Simulation summary

With r²SCAN, we obtain for the (010) surface of YAlS3 (Pnma) (ending in half a plane of Al over S) an empty surface states below conduction bottom of 0.12 eV and a tensile surface stress averaged over directions of -0.4 N/m.